DFT results

Co3Cu5 (P4/mmm, No. 123) / DFT-LDA / net magnetic moment μ 0.57 Bohr magnetons per atom
FeMg2O6Ru (R3, No. 146) / r2SCAN+U / net magnetic moment μ 0.20 Bohr magnetons per atom
InSb3Te6 (R3m, No. 160) / HSE06+D3 / net magnetic moment μ 0.00 Bohr magnetons per atom
AlCr2N4Ti (P3m1, No. 156) / r²SCAN (remark: the magnetic order is undecided) / net magnetic moment μ 0.00 Bohr magnetons per atom
Nb2RuIrO8 (Imm2), +0.5% biaxial strain in the (001) plane / HSE / net magnetic moment μ 0.08 Bohr magnetons per atom
Cu2EuGe2 (I4/mmm, No. 139) / r²SCAN / net magnetic moment μ 0.00 Bohr magnetons per atom
GaHfPd2 (P63/mmc, No. 194) / r²SCAN / net magnetic moment μ 0.00 Bohr magnetons per atom
In2MgSe2Te2 (C2, No. 5) / r2SCAN+rVV10 / net magnetic moment μ 0.00 Bohr magnetons per atom
Ac3Cu2RuO9 (C2/m) / r2SCAN+U / net magnetic moment μ 0.00 Bohr magnetons per atom
Hg2Ta3Se6 (P3m1) / r2SCAN+rVV10 (remark: the magnetic order is undecided) / net magnetic moment μ 0.20 Bohr magnetons per atom
Rh5IrPt4 (P4/mmm) / r²SCAN / net magnetic moment μ 0.15 Bohr magnetons per atom
Au2MnSe4Zr (Fmm2, No. 42) / r²SCAN / net magnetic moment μ 0.00 Bohr magnetons per atom
F2Hf8O15 (P-1, No. 2) / r²SCAN / net magnetic moment μ 0.00 Bohr magnetons per atom
Co3FeNi4 (Amm2, No. 38) / r²SCAN / net magnetic moment μ 1.40 Bohr magnetons per atom
CCaLa3 (P21/c, No. 14) / r²SCAN / net magnetic moment μ 0.19 Bohr magnetons per atom
Al3U(111) (Pm-3m, No. 221), 12.2 Å film / MS-PBEl (remark: not the ground state; doubtful) / net magnetic moment μ 0.59 Bohr magnetons per atom
Pt3Ti2Zr3 (P63/mcm, No. 193) / r²SCAN / net magnetic moment μ 0.00 Bohr magnetons per atom
AlBMgO24Si10 (P1, No. 1) / r²SCAN / net magnetic moment μ 0.00 Bohr magnetons per atom
C14H28MnN6O4S2 (P-1) / r2SCAN+rVV10 / net magnetic moment μ 0.09 Bohr magnetons per atom
CoCu2Se2SiTe2 (C2, No. 5) / mBEEF (remark: not the ground state) / net magnetic moment μ 0.37 Bohr magnetons per atom
AuCoSc2 (P4/mmm, No. 123) / r²SCAN / net magnetic moment μ 0.29 Bohr magnetons per atom
AlMnOs2 (Fm-3m, No. 225) / r²SCAN / net magnetic moment μ 0.00 Bohr magnetons per atom
AmBa2K3O6 (C2/m, No. 12) / r²SCAN / net magnetic moment μ 0.33 Bohr magnetons per atom
CdAl4B7 (P-3m1) / r²SCAN / net magnetic moment μ 0.00 Bohr magnetons per atom
GeMn3Sn2 (P6/mmm, No. 191), spins ferromagnetic / PBEsol+SOC / net magnetic moment μ 1.14 Bohr magnetons per atom
CaCoNiGe2 (I-4m2), -2% biaxial strain in the (001) plane / DFT-LDA / net magnetic moment μ 0.00 Bohr magnetons per atom
As4Ge3 (P4/nmm, No. 129) / r2SCAN+rVV10 / net magnetic moment μ 0.00 Bohr magnetons per atom
CoMn4Ru (Cmmm, No. 65) / r²SCAN / net magnetic moment μ 0.14 Bohr magnetons per atom
YbBr2 (Fm-3m) / r²SCAN / net magnetic moment μ 0.00 Bohr magnetons per atom
Ta2Te (P4/nmm, No. 129) / r²SCAN / net magnetic moment μ 0.00 Bohr magnetons per atom
AuC2SnZr4 (P-6m2, No. 187) / r²SCAN / net magnetic moment μ 0.07 Bohr magnetons per atom
BaO4Pu2 (Fd-3m, No. 227) / r²SCAN / net magnetic moment μ 1.43 Bohr magnetons per atom